First-principles data

Crystal, Space group, Theory, Result
tetragonal BaGe₂Te₅, "I-42m, #121", r2SCAN+rVV10, cell volume V 1448 Å³; number of atoms in the cell 32; volume per atom 45.26 Å³
trigonal In₂AuCl₃, "P-3m1, #164", r2SCAN+rVV10+SOC, cell volume V (Z = 1) 161.4 Å³
tetragonal CaLa₂As₂, "P4/mbm, #127", PET-OMat-S (machine-learned potential), cell volume V (Z = 2) 279.6 Å³
orthorhombic Cs₂NbF₆, "Cmcm, #63", r²SCAN, cell volume V 695.5 Å³; number of formula units Z 4
monoclinic Y₂HfZrO₇, "Cm, #8", GGA-PBE, cell volume V 606.5 Å³; number of formula units Z 4
cubic Ba₂ZnMoO₆, "Fm-3m, #225", GGA-PBE, cell volume V 549.5 Å³; number of atoms in the cell 40; volume per atom 13.74 Å³
orthorhombic Ba₂VO₃F, "Pmmn, #59", r2SCAN+U, cell volume V (14 atoms) 222.3 Å³
LaOI, P4/nmm, GGA-PBEsol, cell volume V 155.5 Å³; number of atoms in the cell 6
monoclinic Ba₂Sr₂AsSbBr₂, "P2/m, #10", GGA-PBEsol, cell volume V (8 atoms) 293.4 Å³; volume per atom 36.67 Å³
La2RuZn4, P4/nmm, r²SCAN, cell volume V 278.7 Å³; number of formula units Z 2
tetragonal Ir₆Ga₂B, "I4/m, #87", GGA-PBE, cell volume V (18 atoms) 251.1 Å³
orthorhombic NaAgSe, "Pca2₁, #29", r²SCAN, cell volume V (Z = 4) 290.0 Å³